r²SCAN gives K₄Nb₂O₁₆W₃ (space group Fmm2) a cell volume V of 1289 Å³, a number of atoms in the cell of 100 and a volume per atom of 12.89 Å³.

GGA-PBEsol gives Cs₂I₄Mg (space group I4/mmm) a cell volume V (14 atoms) of 626.1 Å³.

r²SCAN gives Ni4GeSi (space group P4/mmm) a cell volume V (6 atoms) of 76.00 Å³.

r²SCANh gives Be₁₁PtSe₁₂ (space group Pmna) a cell volume V (48 atoms) of 857.8 Å³.

PET-OMat-S (machine-learned potential) gives C14 Cr₂Zr (space group P6₃/mmc) a cell volume V (12 atoms) of 181.1 Å³.

rev-vdW-DF2 gives As₂Ge₃Te₆ (space group R3m) a cell volume V (hexagonal axes) of 917.7 Å³ and a number of atoms in the cell of 33.

r²SCAN+rVV10 predicts that GeSc₂Te₄ (space group C2/m) has a cell volume V of 409.6 Å³ and a number of formula units Z of 2.

r²SCAN gives Ir₂Mo₃ (space group P4/mmm) a cell volume V (Z = 2) of 151.0 Å³ and a volume per atom of 15.10 Å³.

r²SCAN gives Al₃CoCuHf₃Pd (space group P-6) a cell volume V of 144.9 Å³ and a number of atoms in the cell of 9.

r²SCAN gives AlCu₄GaMn₂ (space group R-3m) a cell volume V (hexagonal axes, 24 atoms) of 310.3 Å³.

r²SCAN gives CaNiNb2N4 (space group Cmcm) a cell volume V of 356.5 Å³, a number of formula units Z of 4 and a volume per atom of 11.14 Å³.

CAM-B3LYP+SOC predicts that Pb₅S₂Se₃ (space group I4/mmm) has a cell volume V of 579.0 Å³ and a number of formula units Z of 2.